| formula | symmetry | case | functional | remark | result |
|---|---|---|---|---|---|
| MgMnRu₂C | P4/mmm | - | r2SCAN | - | largest spin moment within a sphere 2.94 μB |
| hexagonal InN (112̄0)/tetragonal AgGaSe₂ (101) interface | - | - | r2SCAN+rVV10 with HSE06 band edges | - | valence offset (film less substrate) -0.31 eV; conduction offset (film less substrate) -1.02 eV |
| Ba₂Cd₃In | Cm | - | r2SCAN | - | resistivity times mean free path along worst axis 40.5 ×10⁻¹⁶ Ω m² |
| Tl₂MnF₅·H₂O | Cmcm | - | r2SCAN+U+rVV10 | - | distance to the next valence band of its spin 0.09 eV |
| Y4CuPSe2 | P2/m | - | r2SCAN | - | mean interband ε2 from 800 to 2500 nm 22 |
| CsCdCoH₆ | P312 | - | PET-OMat-S (machine-learned potential) | without LO-TO splitting | top optical phonon 1822 cm-1 |
| BaSrCuGeSi2 | Fmmm | - | r2SCAN | - | interband ε2 (0.5 eV) 14; interband ε2 (0.75 eV) 15; interband ε2 (1 eV) 13; interband ε2 (1.25 eV) 11; interband ε2 (1.5 eV) 11; interband ε2 (2 eV) 13 |
| Te₂SeO₇ | Pmn2₁ | C_O, 2a (0, 0.66, 0.56) | r2SCAN+rVV10 with HSE06 band edges | - | transition level above valence band (+2/0) 1.91 eV; transition level below conduction band (+2/0) 2.64 eV; transition level above valence band (-1/-2) 2.85 eV; transition level below conduction band (-1/-2) 1.69 eV |
| MgRuO₄ | Pnc2 | Vac_Mg×, supercell of 24 atoms | PBEsol | - | density of states within about 0.4 eV of the Fermi level 0.473 states/eV per atom |
| Rb₃Pu₂Br₈ | C2/m | - | r2SCAN+U | - | spin polarisation of current 100 % |
| Nb2Co3Si | P63/mmc | - | HSE12s | - | volume 12 Å³/atom |
| TiMnP | Pnma | - | r2SCAN | - | bulk modulus 165 GPa |